Simulation summary

tetragonal BaCa2Ga2 [#139] | DFT (r2SCAN) | volume of the unit cell 327.3 Å³ | number of formula units Z 2
NaLiSe [Pnma] | DFT (r2SCAN) | cell volume V 233.8 Å³ | number of atoms in the cell 12
triclinic Ba3BeV4(PO4)8 [#1] | r²SCAN+U | unit-cell volume (48 atoms) 641.8 Å³
Li2GeSe3 [Cc] | DFT (PBEsol) | volume of the conventional unit cell (24 atoms) 558.8 Å³
tetragonal ZrTiCoPd [#99] | DFT (PBEsol) | unit-cell volume (4 atoms) 60.67 Å³
orthorhombic Mo3ReS6Te2 [#44] | rev-vdW-DF2 | volume of the unit cell 468.8 Å³ | number of atoms in the cell 24
PbLu6Bi9Te24 [R3m] | DFT (r2SCAN) | unit cell volume (hexagonal axes, 120 atoms) 4272 Å³ | volume per atom 35.60 Å³
monoclinic Li3PmHo2S6 [#12] | DFT (r2SCAN) | unit cell volume 496.8 Å³ | number of formula units Z 2 | volume per atom 20.70 Å³
orthorhombic Mo2P3 [#36] | DFT (r2SCAN) | conventional cell volume 294.8 Å³ | number of formula units Z 4 | volume per atom 14.74 Å³
orthorhombic rubidium cadmium chloride [#62] | r²SCAN+rVV10 | unit cell volume 531.8 Å³ | number of atoms in the cell 20
cubic HfO2 [Fm-3m] | r²SCAN0 | cell volume (12 atoms) 127.9 Å³ | volume per atom 10.66 Å³
trigonal Ti2TaW3 [#156] | DFT (r2SCAN) | unit-cell volume 98.38 Å³ | number of atoms in the cell 6 | volume per atom 16.40 Å³